DFT results

| crystal | space group | method | remark | result |
|---|---|---|---|---|
| orthorhombic TcNi2B2 | Pnnm | DFT (r2SCAN) | - | volume of the unit cell (Z = 4) 185.0 Å³ |
| tetragonal caesium superoxide | I4/mmm | revTPSS | - | unit cell volume 150.7 Å³; number of formula units Z 2; volume per atom 25.11 Å³ |
| rhombohedral In2MnMoO6 | R3 | DFT (PBEsol) | - | unit cell volume (hexagonal axes) 358.4 Å³; number of formula units Z 3; volume per atom 11.95 Å³ |
| monoclinic In4S5Se | C2 | DFT (PBE) | - | unit cell volume 468.2 Å³; number of formula units Z 2; volume per atom 23.41 Å³ |
| Lu2AlGaO6 | R3 | MACE-MPA-0 (machine-learned potential) | - | unit-cell volume (hexagonal axes) 330.4 Å³; number of atoms in the cell 30; volume per atom 11.01 Å³ |
| rock-salt scandium(III) nitride | Fm-3m | DFT (PBEsol) | - | volume of the unit cell (Z = 4) 89.44 Å³ |
| tetragonal La4Au2CuAgAl12 | I4mm | DFT (PBEsol) | - | unit cell volume (Z = 2) 807.1 Å³ |
| D03 trimanganese silicide | - | DFT (PBEsol) | doubtful | cell volume (16 atoms) 173.9 Å³; volume per atom 10.87 Å³ |
| orthorhombic PtCu3 | Pmmm | SevenNet-l3i5 (machine-learned potential) | - | cell volume V 51.40 Å³; number of atoms in the cell 4 |
| 3C-carborundum | - | PET-OMAD-S (machine-learned potential) | - | volume of the unit cell 82.78 Å³; number of formula units Z 4 |
| Pb2CN2Br2 | C2/m | hybrid DFT (HSE06) | - | conventional cell volume (14 atoms) 335.9 Å³ |
| rhombohedral Rb2Na2BaBi2 | R-3m | r²SCAN+rVV10 | - | unit cell volume (hexagonal axes, Z = 3) 814.8 Å³ |
| trigonal Ca3CdPb2 | P-3m1 | DFT (r2SCAN) | - | unit cell volume (6 atoms) 173.4 Å³ |
| tetragonal Ti4RuO10 | P4_2/mnm | DFT (r2SCAN) | - | conventional cell volume 314.4 Å³; number of atoms in the cell 30 |
| rhombohedral BaMnVF6 | R3 | DFT (PBE) | - | unit cell volume (hexagonal axes) 432.8 Å³; number of formula units Z 3 |
| tetragonal Sc2TiSnN | P4/mmm | PET-OMat-S (machine-learned potential) | - | unit-cell volume 84.39 Å³; number of formula units Z 1; volume per atom 16.88 Å³ |